At the r²SCAN+rVV10 level, Y6SiP2Te3 [C2/m] shows a mean energy of the filled tellurium 5s states measured from the Fermi level of -12.28 eV, an occupation n_5p per Te atom of 4.6 and a mean energy of the filled tellurium 5p states measured from the Fermi level of -3.90 eV. At the r²SCAN+rVV10 level, the yttrium bismuth telluride YBiTe [I4/mmm] shows a mean energy of the filled tellurium 5s states measured from the Fermi level of -11.05 eV, an occupation n_5p per Te atom of 4.6 and a mean energy of the filled tellurium 5p states measured from the Fermi level of -2.67 eV. According to r2SCAN meta-GGA, Ru4InSb12 [Im-3] has a mean energy of the filled antimony 5s states measured from the Fermi level of -8.89 eV, an occupation n_5p per Sb atom of 3.2 and a mean energy of the filled antimony 5p states measured from the Fermi level of -2.65 eV. According to r²SCAN+rVV10, the Ca-Sn-Bi compound Ca2Sn3Bi3 [P-62m] has a mean energy of the filled bismuth 6p states measured from the Fermi level of -2.18 eV. According to r²SCAN+rVV10, the strontium tin arsenide SrSn2As2 [R-3m] has a mean energy of the filled arsenic 4p states measured from the Fermi level of -3.34 eV. At the r2SCAN meta-GGA level, the strontium manganese indium sulfide Sr2MnInS5 [Cmc21] shows a mean energy of the filled sulfur 3p states measured from the Fermi level of -2.41 eV. According to r2SCAN meta-GGA, the lanthanum copper arsenide La4Cu5As8 [Amm2] has a mean energy of the filled arsenic 4s states measured from the Fermi level of -10.99 eV, an occupation n_4p per As atom of 3.7 and a mean energy of the filled arsenic 4p states measured from the Fermi level of -3.19 eV. According to r²SCAN+rVV10, Ag2AlTeSe4 [P1] has a mean energy of the filled tellurium 5p states measured from the Fermi level of -3.58 eV, an occupation n_4p per Se atom of 4.6 and a mean energy of the filled selenium 4p states measured from the Fermi level of -2.87 eV. At the r2SCAN meta-GGA level, the potassium palladium uranium sulfide K2Pd2US4 [C2/m] shows a mean energy of the filled uranium 5f states measured from the Fermi level of -1.30 eV, an occupation n_3p per S atom of 4.6 and a mean energy of the filled sulfur 3p states measured from the Fermi level of -3.61 eV. At the r2SCAN meta-GGA level, HgIn4SnS8 [R3m] shows a mean energy of the filled tin 5s states measured from the Fermi level of -5.42 eV, an occupation n_5p per Sn atom of 1.7, an occupation n_3p per S atom of 4.7 and a mean energy of the filled sulfur 3p states measured from the Fermi level of -3.81 eV. According to r²SCAN+rVV10, the cesium indium bromide Cs2In2Br5 [Ima2] has a mean energy of the filled bromine 4p states measured from the Fermi level of -3.79 eV. According to r2SCAN meta-GGA, BiMo6Se8 [R-3] has a mean energy of the filled selenium 4p states measured from the Fermi level of -3.47 eV. According to r²SCAN+rVV10, Y2GeSb [Cmcm] has a mean energy of the filled antimony 5s states measured from the Fermi level of -9.33 eV, an occupation n_5p per Sb atom of 3.8 and a mean energy of the filled antimony 5p states measured from the Fermi level of -2.46 eV. At the r²SCAN+rVV10 level, the manganese tin sulfide MnSnS3 [Pnma] shows a mean energy of the filled sulfur 3p states measured from the Fermi level of -3.52 eV. At the r²SCAN+rVV10 level, the mercury gallium bromide HgGaBr [P3m1] shows a mean energy of the filled bromine 4p states measured from the Fermi level of -4.26 eV. According to r2SCAN meta-GGA, Y4SiCSb [Cmcm] has a mean energy of the filled antimony 5s states measured from the Fermi level of -10.15 eV, an occupation n_5p per Sb atom of 3.9 and a mean energy of the filled antimony 5p states measured from the Fermi level of -3.38 eV.